Calculated properties

## Pm-3n V3Sb(100) on Fd-3m C(100)
r2SCAN+rVV10 with HSE06 band edges results
remark: this method failed a lab check: a barrier's change between two metals on one substrate
electron barrier: 3.62 eV
hole barrier: 1.69 eV

## cubic Ra2CrPaO6 [Fm-3m, no. 225]
r2SCAN+U results
mean Bader basin volume (Ra): 24.6 Å³
mean Bader basin volume (Cr): 8.1 Å³
mean Bader basin volume (Pa): 15.0 Å³
mean Bader basin volume (O): 13.2 Å³